First-principles data

At the r²SCAN level, hexagonal SmMn6Ge6 (space group No. 191) (remark: metallic, and in good metals electrons carry most of the heat) shows a B/G of 1.39, a v_l of 5.63 km/s, a transverse sound velocity of 3.41 km/s, an average speed of sound of 3.77 km/s, a Debye characteristic temperature of 457 K and a theoretical minimum κ_L of 1.2 W/m·K.

At the r²SCAN level, tetragonal Na2Al(OH)4Cl (space group No. 129) shows a B/G of 1.86, a v_l of 5.39 km/s, a transverse sound velocity of 3.01 km/s, an average speed of sound of 3.36 km/s, a Debye characteristic temperature of 439 K and a theoretical minimum κ_L of 1.2 W/m·K.

At the r²SCAN level, tetragonal La2MgPd2 (space group No. 127) (remark: metallic, and in good metals electrons carry most of the heat) shows a B/G of 2.89, a v_l of 3.74 km/s, a transverse sound velocity of 1.82 km/s, an average speed of sound of 2.05 km/s, a Debye characteristic temperature of 208 K and a theoretical minimum κ_L of 0.48 W/m·K.

At the r²SCAN level, Bi2MgHfO6 (space group R3) shows a B/G of 2.32, a v_l of 3.96 km/s, a transverse sound velocity of 2.07 km/s, an average speed of sound of 2.31 km/s, a Debye characteristic temperature of 289 K and a theoretical minimum κ_L of 0.79 W/m·K.